Formula  Space group  Functional  r2SCAN first phonon gap ω<sub>top</sub>/ω<sub>bottom</sub> (no gap = 1)  Zero-point energy (r2SCAN) [meV atom⁻¹]  DFT (r2SCAN) vibrational entropy at T = 298 K [J/(mol K)]  Harmonic phonon specific heat C<sub>ph</sub> at 298 K using the r2SCAN functional [J/(mol K)]  expt.
goethite (FeO(OH))  No. 62  harmonic phonons (r2SCAN, with PBEsol+U's Born charges)  1.16  128.9  55.2  63.2  standard entropy 60 J/(mol K) (goethite, 298 K), heat capacity 74.32 J/(mol K) (goethite)